Computed values

compound & space group & functional & result \\
\hline
HfSiO4 & P-421m & GGA-PBE & volume of the unit cell 123.4 Å³; number of atoms in the cell 12 \\
triclinic Bi$_{8}$Fe$_{5}$Cr$_{3}$O$_{24}$ & P1, triclinic & r2SCAN+U & conventional cell volume 486.8 Å³; number of atoms in the cell 40; volume per atom 12.17 Å³ \\
triclinic (BF$_{3}$)(SOF$_{2}$)(CF$_{4}$)$_{2}$ & P1, triclinic & r2SCAN+D4 & unit cell volume 255.4 Å³; number of formula units Z 1 \\
tetragonal Co$_{3}$Pt$_{4}$ & I4/mmm, tetragonal & r2SCAN meta-GGA & unit cell volume 189.4 Å³; number of formula units Z 2 \\
tetragonal LiGaPo$_{2}$ & I$\bar{4}$2d, tetragonal & r2SCAN+rVV10 & unit-cell volume (Z = 4) 518.4 Å³; volume per atom 32.40 Å³ \\
tetragonal GeSiO$_{4}$ & I4$_{1}$md, tetragonal & GGA-PBEsol & unit cell volume 207.2 Å³; number of formula units Z 4 \\
trigonal Pt2CuB & P-3m1, No. 164 & HSE06 hybrid DFT & volume of the conventional unit cell 52.62 Å³; number of atoms in the cell 4 \\
sulvanite-type Cu3TaSe4 & P-43m & r2SCANh & unit cell volume (8 atoms) 183.4 Å³; volume per atom 22.92 Å³ \\
Rb2LiAgThO4 & Cm & r2SCAN+D3(BJ) & unit cell volume (Z = 2) 311.5 Å³ \\
monoclinic (NO$_{2}$)IrF$_{6}$ & P2/m, monoclinic & r2SCAN+rVV10 & unit cell volume (Z = 1) 124.1 Å³; volume per atom 12.41 Å³ \\
hexagonal Cr$_{3}$OsH$_{2}$ & P$\bar{6}$m2, hexagonal & GGA-PBE & cell volume V (Z = 1) 53.40 Å³ \\
tetragonal ZrNbN$_{2}$ & P4/mmm, tetragonal & r2SCAN meta-GGA & unit cell volume 45.54 Å³; number of formula units Z 1 \\
AlCrAsO6 & P-31c & r2SCAN+U & unit cell volume (18 atoms) 164.0 Å³ \\
BaTaSbO5 & Pnma & r2SCAN meta-GGA & conventional cell volume (32 atoms) 502.1 Å³ \\
cubic IrPt & Pm$\bar{3}$m, cubic & MS-B86bl & unit cell volume 29.52 Å³; number of atoms in the cell 2 \\
tetragonal LaO & P4/nmm, tetragonal & r2SCAN meta-GGA & volume of the unit cell (40 atoms) 708.0 Å³ \\
CsCl-type RbBr & - & r2SCAN meta-GGA & unit cell volume (2 atoms) 70.37 Å³ \\
orthorhombic Rb$_{2}$PbO$_{3}$ & Cmc2$_{1}$, orthorhombic & SevenNet-0 (machine-learned potential) & unit cell volume 513.8 Å³; number of formula units Z 4 \\
LaVO3 & Pnma & HSE06 hybrid DFT & conventional cell volume (Z = 4) 240.8 Å³ \\
orthorhombic W$_{2}$MoS$_{9}$ & Cmmm, orthorhombic & PET-OMAD-S (machine-learned potential) & cell volume (24 atoms) 647.6 Å³; volume per atom 26.99 Å³ \\
triclinic C$_{10}$H$_{12}$As$_{2}$O$_{4}$ & P$\bar{1}$, triclinic & rVV10 & unit cell volume 300.5 Å³; number of atoms in the cell 28 \\
monoclinic CsNiPaS$_{3}$ & P2$_{1}$/m, monoclinic & r2SCAN+rVV10 & volume of the conventional unit cell (Z = 2) 314.9 Å³ \\
orthorhombic ZnCdAc$_{4}$O$_{8}$ & Cmmm, orthorhombic & MACE-MPA-0 (machine-learned potential) & volume of the conventional unit cell 448.4 Å³; number of formula units Z 2 \\
orthorhombic MnIr$_{2}$Al$_{8}$ & Immm, orthorhombic & r2SCAN meta-GGA & unit cell volume 326.5 Å³; number of formula units Z 2 \\